formula; symmetry; case; experimental value; method; remark; result
RbPbRhF6; F-43m; at 6 GPa; -; DFT (r2SCAN); -; mean electron effective mass 1.08 m_e
Pt6B; C2/c; -; -; DFT (r2SCAN); -; "unscreened plasma energy of free electrons 5.78 eV; least unscreened plasma energy over polarisations 5.35 eV; plasmonic quality −ε1/ε2 at 633 nm 0.82; sunlight absorbed by an opaque piece 27 %; daylight through a 10 nm film 25 %; width of hyperbolic range 0.00 eV"
SrCa2SnN; P4/mmm; -; -; r2SCAN+rVV10; -; "quadrupole coupling size (N) 0.131 MHz; highest NQR line (N) 0.098 MHz"
Ag4SnBr6; Cm; -; -; r2SCAN+rVV10; -; "energy above hull 35 meV/atom; cohesive energy 2.78 eV/atom; density 5.90 g/cm³; formation energy with spin-orbit coupling -0.501 eV/atom"
(01-12) AuCoS2 surface; R-3m, #166; terminated by S over CoAu; -; DFT (r2SCAN); -; tensile surface stress averaged over directions 0.3 N/m
O5SbTa; C2/c, #15; -; -; r2SCAN shifted to the HSE06 gap; -; "refractive index at 589 nm (along c) 1.98; refractive index at 589 nm (along b) 2.04; refractive index at 589 nm (perpendicular to the bc plane) 2.20"
tetragonal yttrium niobate; -; rhenium replacing niobium, 1 of 8 replaced; -; DFT (r2SCAN); -; "net spin moment of the cell 2 μB; largest spin moment on one atom 0.961 μB"
Fe2Mo3O8; Cmc21, #36; -; -; r2SCAN+U; In frozen waves, with the same functional and other k-points, the mode nearest to the one at 86 cm⁻¹ lies at 97, so that frequency is doubtful; "percent change of axes for 1 percent of volume (a) 0.25; percent change of axes for 1 percent of volume (b) 0.24; percent change of axes for 1 percent of volume (c) 0.50"
Nb8TaTi2; C2/m, #12; -; -; DFT (r2SCAN); -; "plasma frequency 4.46 eV; rms Fermi velocity 3.12 ×10⁵ m/s; resistivity times mean free path 8.57 ×10⁻¹⁶ Ω m²; lowest plasma frequency 4.33 eV; highest plasma frequency 4.56 eV; resistivity times mean free path along best axis 8.40 ×10⁻¹⁶ Ω m²"
CuS8Sc4Y; R3m, #160; -; -; r2SCAN + SOC; -; "valence spin splitting 0.00 meV; valence spin splitting coefficient α 0.08 eV Å; conduction spin splitting 0.00 meV"
TlBaSBr; R3m; -; -; r2SCAN+rVV10; -; "electron mass (in the ab plane) 0.70 m_e; electron mass (along c) 0.84 m_e"
KNpRb2S4; P2/m, #10; -; -; r2SCAN+rVV10 shifted to the HSE06 gap; -; "theoretical onset above band gap 0.49 eV; onset of direct absorption at 10 per μm 2.08 eV; efficiency of an ideal solar cell 0.5 μm thick by direct absorption 18.6 %"
Br2Ge3I4; Fdd2, #43; tellurium replacing iodine; -; the study of a defect in DD-RSH-CAM (with r2SCAN+rVV10's lattice and size correction); -; "defect's donor level by DD-RSH-CAM, below the conduction-band bottom 2.41 eV; defect's acceptor level by DD-RSH-CAM, above the valence-band top 0.64 eV; defect's deepest level by DD-RSH-CAM, from the nearer band edge 0.64 eV"
La2SbTe; P4/mmm, #123; -; -; r2SCAN+rVV10; -; "plasma frequency 3.76 eV; rms Fermi velocity 6.64 ×10⁵ m/s; resistivity times mean free path 23.4 ×10⁻¹⁶ Ω m²; lowest plasma frequency 3.70 eV; highest plasma frequency 3.87 eV; resistivity times mean free path along best axis 22.7 ×10⁻¹⁶ Ω m²"
SrTa4O11; P6322; at 300 K; -; DFT (r2SCAN); -; "median free path (heat carriers) 16 nm; median speed (heat carriers) 2.9 km/s; median lifetime (heat carriers) 4.1 ps"
Cl2INY2; C2/m, #12; -; -; r2SCAN+rVV10; -; "hole density of states mass 7.1 m_e; effective density of valence states at 300 K 4.7e+20 per cm³; distance to the next valence band 0.22 eV"
Co2MnSe4; C2/m; -; -; DFT (r2SCAN); -; "highest phonon frequency 264 cm-1; mean phonon frequency 171 cm-1; Debye temperature of the mean phonon frequency 328 K; widest phonon gap 0 cm-1; zero point energy 31.8 meV/atom; isochoric specific heat at 298 K 0.336 J/(g K)"
boron nitride (BN); F-43m, #216; hydrogen at an interstitial site neighboring a boron-site vacancy; -; hybrid DFT (HSE06); -; "binding energy (positive if they attract) (Fermi level at the valence band's top) 3.35 eV; binding energy (positive if they attract) (Fermi level at mid-gap) 6.79 eV; binding energy (positive if they attract) (between neutral defects) 7.18 eV"
MgMoRh6; P4/mmm, #123; -; -; DFT (r2SCAN); -; "plasma frequency 4.97 eV; rms Fermi velocity 3.53 ×10⁵ m/s; resistivity times mean free path 8.33 ×10⁻¹⁶ Ω m²; lowest plasma frequency 4.28 eV; highest plasma frequency 5.28 eV; resistivity times mean free path along best axis 7.53 ×10⁻¹⁶ Ω m²"
(001) alpha-gallium surface; -; terminated by Ga over Ga; Ga (Cmce): work function = 4.2 eV (metallic); DFT (r2SCAN); -; work function 4.28 eV
Ag2MgSnTe4; I-4, #82; uniaxial [100] strain of +2.4%, laterally clamped; -; DFT-PBEsol; -; lowest optical phonon at the zone centre (negative if imaginary) 30.88 cm⁻¹
TiCoGe; Pnma; -; -; DFT (r2SCAN); -; net magnetic moment 0.28 μB/atom
Ag(001) on a PtCoO2(11−20) substrate; -; -; -; r2SCAN+rVV10; -; "work of separation 1.82 J/m²; work of adhesion (at most twice the metal's surface energy) 1.82 J/m²; contact angle 66 degrees; spacing 2.05 Å"
RuSSb; P21/c, #14; -; -; DFT (r2SCAN); -; "highest mode slope 4.7 cm-1/GPa; highest mode Gruneisen parameter 1.64; least Gruneisen parameter of modes from 50 cm-1 0.6; bulk modulus 143 GPa"
scandium antimonide (ScSb); F-43m, #216; -; -; HSE06+D3; -; theoretical band gap 2.05 eV
Zr2Ni2Ag; P4/mbm; (310) surface, no spin; -; DFT (r2SCAN); -; surface energy 1.91 J/m2
Au5BaCa4; P4/mmm, #123; -; -; DFT (r2SCAN); -; "wavelength (dip in reflectance) 550 nm; reflectance (dip in reflectance) 32 %"
Al2AuMn; P4/mmm, #123; -; -; DFT (r2SCAN); -; "sizes of spin moments (with spin-orbit coupling, Mn) 3.42 μB; net spin moment (with spin-orbit coupling) 3.15 μB per formula unit"
rock-salt holmium mononitride; -; positive charge carriers (holes); -; hybrid DFT (HSE06); -; highest power factor over relaxation time (with a coefficient of at least 100 microvolt per K, 600 K) 33 ×10¹⁰ W/(m K² s)
Mn2Ni3Zn; P4/mmm; -; -; DFT (r2SCAN); -; "log moment slope with log volume 0.42; hydrostatic bulk modulus 156 GPa"
AuCu4Pt; Pmmm, #47; -; -; DFT (r2SCAN); -; "interband ε2 (0.5 eV) 88; interband ε2 (0.75 eV) 59; interband ε2 (1 eV) 30; interband ε2 (1.25 eV) 21; interband ε2 (1.5 eV) 18; interband ε2 (2 eV) 16"
AuPbTeF; P4/nmm; -; -; BEEF-vdW; -; "shear modulus (Hill average) 16.81 GPa; Young's modulus (Hill average) 45.28 GPa; elastic constant C11 81.49 GPa; elastic constant C12 36.46 GPa; elastic constant C13 39.54 GPa"